formula	symmetry	case	method	remark	result
rutile TiO2	P42/mnm	Al on Ti's site next to Ga on Ti's site	HSE	sensitive to the host's soft mode; shallow levels aren't counted	q$_{min}$ (most negative stable charge) -2 e
monolayer WS2 on Pd(110)	-	-	r2SCAN+rVV10	-	unrelaxed interfacial cleavage energy 1.51 J m⁻²; equilibrium interlayer distance d$_{eq}$ 2.18 Å; contact work function 4.80 eV
Cu$_5$O$_4$(AsO$_4$)$_2$	P$\bar{1}$	-	r2SCAN shifted to the HSE06 gap	-	n (λ = 589 nm, E at 36° to a) 3.00; refractive index at 589 nm in a direction 63° from the b axis 3.51; refractive index at 589 nm in a direction 27° from the b axis 4.25
σ-Ni2P2O7	P21/c	-	r2SCAN+U	-	average spin moment per Ni atom including induced moments 2 μB
Y$_3$GaC	Pm$\bar{3}$m	temperature: 300	self-consistent phonons (a learned potential corrected by r2SCAN, on DFT's structure as the potential relaxed it when warm)	-	static frequency of the softest supercell mode at 300 K from SCPH with an r2SCAN-corrected MLIP -23 cm⁻¹; lowest static phonon frequency among unit-cell-doubling modes at 300 K from SCPH using an r²SCAN-corrected interatomic potential -23 cm⁻¹; static-limit frequency of the softest q = 0 optical phonon at 300 K from SCPH with a machine-learned force field corrected to r²SCAN 98 cm⁻¹; degree of anharmonicity at 300 K with zero-point vibrations included (SCPH, ML potential corrected to r2SCAN) 0.32; volume at 300 K from SCPH with an r2SCAN-corrected machine-learned potential 23.03 Å3/atom; σ^A (300 K, SCPH, r2SCAN-corrected MLIP, no zero-point motion) 0.31
HfZrCo$_4$B$_4$	P4/mmm	-	r²SCAN	metallic, and in good metals electrons carry most of the heat	bulk/shear modulus ratio 1.44; speed of sound (longitudinal) 7.35 km s⁻¹; transverse sound velocity 4.42 km s⁻¹; Debye velocity 4.89 km s⁻¹; Θ$_D$ 673 K; minimal lattice thermal conductivity (k$_{min}$) 1.9 W m⁻¹ K⁻¹
Ta$_4$NiIr$_7$	C2/m	(001) in-plane biaxial strain of +2%	GGA-PBEsol	-	softest optical mode frequency at q = 0 (negative if unstable) 60.26 cm⁻¹
Ge2TeSe	Pmc21	-	HSE06 + spin-orbit coupling	-	a-axis electrical conductivity per relaxation time σ/τ of the undoped material at 300 K 0.0033 ×10¹⁸ per Ω m s; a-axis electrical conductivity per relaxation time σ/τ of the undoped material at 600 K 0.40 ×10¹⁸ per Ω m s; a-axis electrical conductivity per relaxation time σ/τ of the undoped material at 900 K 2.5 ×10¹⁸ per Ω m s; σ$_b$/τ (undoped, 300 K) 0.0015 ×10¹⁸ per Ω m s; σ$_b$/τ (undoped, 600 K) 0.22 ×10¹⁸ per Ω m s; σ$_b$/τ (undoped, 900 K) 1.6 ×10¹⁸ per Ω m s
SrTi(PO4)2	C2/c	(100) surface, ending in half a plane of Sr over O, from the bulk band edges	HSE	-	surface ionization potential 5.70 eV
La$_3$MgIn$_2$	P4/mmm	-	r²SCAN	-	ε′(633 nm) 0.07; ε$_2$ at 633 nm 21
SrTiPd$_2$Al	I$\bar{4}$m2	keeping the SrScPd$_2$Al lattice	HSE	-	computed electronic band gap 0.00 eV
Sr5Ca2Bi5	C2/m	-	r2SCAN+rVV10	-	plasma frequency 1.96 eV; square root of the mean-square Fermi velocity 4.76 ×10⁵ m/s; product of resistivity and mean free path 67.5 ×10⁻¹⁶ Ω m²; ħω_p,min 0.17 eV; Drude plasma energy (maximum over directions) 3.38 eV; resistivity scaling figure of merit ρλ for the best axis 22.9 ×10⁻¹⁶ Ω m²